Computed values

| compound | symmetry | system | functional | remark | heat of formation [eV per atom] |
|---|---|---|---|---|---|
| Cu3SnBr2F6 | C2/m, No. 12 | - | r2SCAN meta-GGA | - | -1.7 |
| FeRu | P63/mmc, No. 194 | - | r2SCAN meta-GGA | - | 0.2 |
| TaNiCu4 | F-43m | - | MS1 | - | 0.0 |
| Li2AcBS4 | I-42m, No. 121 | - | MS0 | doubtful: it includes the strain energy of another functional's geometry | -1.5 |
| eveite Mn2(AsO4)(OH) | - | - | r2SCAN+U | - | -1.8 |
| Ba2Pt3 | P-3m1, No. 164 | - | PET-OMat-S (machine-learned potential) | - | -0.5 |
| TiNbAl2 | P4/mmm | 1 + 1 superlattice | PET-OMat-S (machine-learned potential) | - | -0.4 |
| Zr2Ta4Al3C3 | C2/c, No. 15 | - | r2SCAN meta-GGA | - | -0.7 |
| Sr2Ag3GaSn4 | P-4m2, No. 115 | - | r2SCAN meta-GGA | - | -0.4 |
| Tl8Po3 | C2/m | - | r2SCAN+rVV10 | - | -0.2 |
| LiPdPaTe3 | P21/m | - | r2SCAN+rVV10 | - | -0.9 |
| Rb3Na2AuSb2 | R-3m, No. 166 | - | r2SCAN+D4 | - | -0.6 |
| GdPdSn2 | P4/nmm | - | optPBE-vdW | doubtful: it includes the strain energy of another functional's geometry | -0.6 |
| Ca4MgIr | C2/c, No. 15 | - | r2SCAN meta-GGA | - | -0.2 |
| YSc5Se3S3 | Cm | - | r2SCAN meta-GGA | - | -2.0 |
| GaAl4PAs4 | Imm2, No. 44 | - | PET-OMAD-S (machine-learned potential) | - | -0.4 |
| Tl3NbO4 | Imm2, No. 44 | - | optB88-vdW | doubtful: it includes the strain energy of another functional's geometry | -1.7 |
| Sr2RuIrSi2 | P-4m2, No. 115 | - | r2SCAN meta-GGA | - | -0.8 |
| NaGaSeS | I212121, No. 24 | - | r2SCAN+rVV10 | - | -1.1 |
| SrZn(SeO4)2 | R-3, No. 148 | - | r2SCAN meta-GGA | - | -1.4 |
| Rb2SiSeS2 | C2/m, No. 12 | - | r2SCAN+rVV10 | - | -1.3 |
| Ba2MgAu | P3m1 | - | DFT-LDA | doubtful: it includes the strain energy of another functional's geometry | -0.3 |
| ordered Ga0.5Al0.5Sb | I-42d, No. 122 | - | r2SCAN meta-GGA | - | -0.2 |
| MnZrSe3 | I41/amd, No. 141 | - | r2SCAN+rVV10 | - | -1.3 |
| Ti4Rh3Pt2 | C2/m, No. 12 | - | r2SCAN meta-GGA | - | -0.8 |
| MgV2O2F8 | C2/m, No. 12 | - | r2SCAN+rVV10 | - | -3.1 |
| Dy3NTe3 | P21/c, No. 14 | - | r2SCAN+rVV10 | - | -1.8 |
| Hf9Re4As | P63/mmc | - | r2SCAN meta-GGA | - | -0.5 |
| Cd3Zn2S3Te2 | I-4m2, No. 119 | - | PET-OMat-S+D3(BJ) (machine-learned potential) | - | -0.6 |
| Li2GeSe3 | Cc, No. 9 | - | TM | doubtful: it includes the strain energy of another functional's geometry | -0.8 |
| TiSi2-type titanium digermanide | - | - | GGA-PBEsol | - | -0.5 |
| maricite-type AgMnVO4 | - | - | r2SCAN+U | - | -1.9 |